Calculated properties

Calculations on Ti₂SiO₆ (space group P1̄, triclinic) with r2SCAN+rVV10 yield a cell volume V of 406.4 Å³, a number of formula units Z of 4 and a volume per atom of 11.29 Å³. Calculations on o-Ni₄B₃ with PBE+D3 yield a cell volume V (Z = 4) of 229.0 Å³. Calculations on In3PAs2 (space group I-4m2) with DFT-PBEsol yield a cell volume V of 327.5 Å³ and a number of formula units Z of 2. With r2SCAN+rVV10, we obtain for YNi₃Be₂ (space group P6/mmm, hexagonal) a cell volume V (Z = 1) of 72.36 Å³ and a volume per atom of 12.06 Å³. With r2SCAN+SOC, we obtain for Zr4InGa (space group C2/m) a cell volume V of 257.2 Å³ and a number of atoms in the cell of 12. Calculations on Bi₄Sb₂Se₃ (space group P3̄m1, trigonal) with r2SCAN+D4 yield a cell volume V (Z = 1) of 273.0 Å³. Calculations on GeFBr (space group C2/m, monoclinic) with rVV10 yield a cell volume V of 285.6 Å³ and a number of formula units Z of 4. With DFT-PBEsol, we obtain for WC₃O₈ (space group C2, monoclinic) a cell volume V (Z = 2) of 222.6 Å³ and a volume per atom of 9.276 Å³. Calculations on YGaSn (space group P3m1) with DFT (r2SCAN) yield a cell volume V (Z = 1) of 72.96 Å³. Calculations on K3PdBi (space group Cmcm) with DFT (r2SCAN) yield a cell volume V (Z = 4) of 746.4 Å³ and a volume per atom of 37.32 Å³. Calculations on Mn2CoAuAl4 (space group Pmmm) with PET-OMat-S (machine-learned potential) yield a cell volume V of 108.5 Å³, a number of atoms in the cell of 8 and a volume per atom of 13.56 Å³. Calculations on NiAs-type BaO (space group P63/mmc) with r2SCANh yield a cell volume V of 81.76 Å³ and a number of atoms in the cell of 4. With DFT-PBEsol, we obtain for Ba₃Ga₃Ge₂SbO₁₄ (space group P321, trigonal) a cell volume V (23 atoms) of 332.9 Å³. With r2SCAN+rVV10, we obtain for Lu4Zr3O12 (space group P-1) a cell volume V of 241.3 Å³ and a number of atoms in the cell of 19. With DFT-PBEsol, we obtain for Hg₃ZnS₄ (space group R3m, rhombohedral) a cell volume V (hexagonal axes) of 569.7 Å³ and a number of formula units Z of 3. Calculations on B1 ZnO with hybrid DFT (HSE06) yield a cell volume V (Z = 4) of 78.10 Å³. Calculations on Mg₂CdZn₂Te₅ (space group Imm2, orthorhombic) with CHGNet 0.3.0 (machine-learned potential) yield a cell volume V of 652.1 Å³ and a number of atoms in the cell of 20. Calculations on Cu₄Ni (space group C2/m, monoclinic) with EAM (force field) yield a cell volume V of 116.6 Å³, a number of formula units Z of 2 and a volume per atom of 11.66 Å³. With DFT (r2SCAN), we obtain for Ba3LaRu2O9 (space group P63/mmc) a cell volume V of 465.6 Å³ and a number of formula units Z of 2. With rev-vdW-DF2, we obtain for GaIn₃N₃As (space group Pm, monoclinic) a cell volume V of 138.2 Å³ and a number of atoms in the cell of 8. With PET-MAD-S 1.6+D3(BJ) (machine-learned potential), we obtain for 2H-WSSe (space group P63mc) a cell volume V (Z = 2) of 115.4 Å³. With MS-B86bl, we obtain for Ga₂TeSe₄ (space group I4/m, tetragonal) a cell volume V of 399.1 Å³ and a number of atoms in the cell of 14. Calculations on Cd₅HgS₆ (space group P31m, trigonal) with Stillinger-Weber (force field) yield a cell volume V of 298.6 Å³ and a number of atoms in the cell of 12. Calculations on MgHgZn₂Se₄ (space group I4̄2m, tetragonal) with DFT (LDA) yield a cell volume V of 382.4 Å³, a number of atoms in the cell of 16 and a volume per atom of 23.90 Å³. Calculations on Ca₃SiO (space group Imma, orthorhombic) with MACE-MPA-0+D3(BJ) (machine-learned potential) yield a cell volume V of 414.9 Å³ and a number of atoms in the cell of 20. With PET-OMat-S (machine-learned potential), we obtain for Ba₂SSe (space group R3̄m, rhombohedral) a cell volume V (hexagonal axes) of 425.6 Å³ and a number of formula units Z of 3. Calculations on triclinic Sn₂P₂O₇ with DFT (r2SCAN) yield a cell volume V (Z = 4) of 691.2 Å³. With HSE06+D3, we obtain for Nd₂NI₃ (space group C2/m, monoclinic) a cell volume V (24 atoms) of 736.3 Å³. Calculations on monoclinic HfO₂ with DFT (r2SCAN) yield a cell volume V of 138.4 Å³ and a number of formula units Z of 4. Calculations on alpha-Al₂O₃ (space group R3̄c, rhombohedral) with rev-vdW-DF2 yield a cell volume V (hexagonal axes, Z = 6) of 259.8 Å³. With MACE-MPA-0 (machine-learned potential), we obtain for LiC (space group I41/acd) a cell volume V of 377.8 Å³ and a number of atoms in the cell of 32. With r2SCAN+U, we obtain for Bi2Mg16O19 (space group Aem2) a cell volume V (148 atoms) of 1535 Å³.